Simulation summary

r²SCAN+rVV10 predicts that trigallium heptachloride (Ga3Cl7) (space group Pna2_1, No. 33) has a mean Bader basin volume (Ga) of 15.6 Å³ and a mean Bader basin volume (Cl) of 31.0 Å³.

r²SCAN+rVV10 predicts that Hg1 K2 S4 Sn1 (space group C2, No. 5) has a mean Bader basin volume (K) of 21.0 Å³, a mean Bader basin volume (Hg) of 25.1 Å³, a mean Bader basin volume (Sn) of 18.1 Å³ and a mean Bader basin volume (S) of 32.3 Å³.

DFT-r2SCAN predicts that Li2UO4 (space group Pnma) has a mean Bader basin volume (Li) of 3.1 Å³, a mean Bader basin volume (U) of 14.3 Å³ and a mean Bader basin volume (O) of 15.2 Å³.

r²SCAN+rVV10 predicts that Br1 Ir1 La1 (space group P-3m1, No. 164) has a mean Bader basin volume (La) of 21.9 Å³, a mean Bader basin volume (Ir) of 23.8 Å³ and a mean Bader basin volume (Br) of 40.4 Å³.

r²SCAN+U predicts that monoclinic nickel arsenate has a mean Bader basin volume (Ni) of 8.8 Å³, a mean Bader basin volume (As) of 7.6 Å³ and a mean Bader basin volume (O) of 12.4 Å³.

DFT-r2SCAN predicts that Pt3 Si1 (space group I4/mcm, No. 140) has a mean Bader basin volume (Pt) of 16.8 Å³ and a mean Bader basin volume (Si) of 8.4 Å³.

DFT-r2SCAN gives N3 Ta2 V4 Zn3 (space group C2/c, No. 15) a mean Bader basin volume (Ta) of 15.5 Å³, a mean Bader basin volume (V) of 9.4 Å³, a mean Bader basin volume (Zn) of 14.8 Å³ and a mean Bader basin volume (N) of 9.4 Å³.

DFT-r2SCAN predicts that Fe4Co8GaSi3 (space group R-3m) has a mean Bader basin volume (Fe) of 10.0 Å³, a mean Bader basin volume (Co) of 11.3 Å³, a mean Bader basin volume (Ga) of 11.5 Å³ and a mean Bader basin volume (Si) of 11.9 Å³.

r²SCAN+rVV10 gives Cs2 Cu1 I6 Y1 (space group C2/m, No. 12) a mean Bader basin volume (Cs) of 40.5 Å³, a mean Bader basin volume (Y) of 15.9 Å³, a mean Bader basin volume (Cu) of 15.6 Å³ and a mean Bader basin volume (I) of 49.1 Å³.

DFT-r2SCAN gives B9 Ba3 O18 Sc1 (space group P6_3/m, No. 176) a mean Bader basin volume (Ba) of 24.3 Å³, a mean Bader basin volume (Sc) of 8.4 Å³, a mean Bader basin volume (B) of 1.5 Å³ and a mean Bader basin volume (O) of 15.0 Å³.

DFT-r2SCAN gives Gd2YN3 (space group P-3m1) a mean Bader basin volume (Gd) of 15.1 Å³, a mean Bader basin volume (Y) of 13.2 Å³ and a mean Bader basin volume (N) of 15.8 Å³.

DFT-r2SCAN predicts that Ge1 La4 Pd12 (space group Im-3m, No. 229) has a mean Bader basin volume (La) of 19.1 Å³, a mean Bader basin volume (Pd) of 18.9 Å³ and a mean Bader basin volume (Ge) of 15.0 Å³.

DFT-r2SCAN predicts that Br1 Cl2 Na3 (space group P-3m1, No. 164) has a mean Bader basin volume (Na) of 9.3 Å³, a mean Bader basin volume (Br) of 40.7 Å³ and a mean Bader basin volume (Cl) of 36.0 Å³.

DFT-r2SCAN gives FeRh15Ir4 (space group P4/mmm) a mean Bader basin volume (Fe) of 10.1 Å³, a mean Bader basin volume (Rh) of 13.6 Å³ and a mean Bader basin volume (Ir) of 15.3 Å³.

r²SCAN+rVV10 gives CeI2Br6 (space group C2/c) a mean Bader basin volume (Ce) of 19.2 Å³, a mean Bader basin volume (I) of 42.5 Å³ and a mean Bader basin volume (Br) of 39.3 Å³.

DFT-r2SCAN gives Ge3 Mo5 (space group I4/mcm, No. 140) a mean Bader basin volume (Mo) of 14.9 Å³ and a mean Bader basin volume (Ge) of 15.2 Å³.